Calculated properties

ZnMnF5 in C2/c / r²SCAN+U / theoretical min. direct gap: 2.15 eV
La2Ga3 in No. 64 / DFT-r2SCAN / imaginary dielectric function ε_2 (interband only) at 3 eV: 13 / imaginary dielectric function ε_2 (interband only) at 5 eV: 8.8
Sr3YS4 in No. 65 / r²SCAN+rVV10 / width of the photon-energy range with hyperbolic dispersion: 0.00 eV / avg. Im ε_inter for λ from 800 to 2500 nm: 0.64
Sc2AsSe (10-14) surface in No. 166 / DFT-r2SCAN / WF: 3.29 eV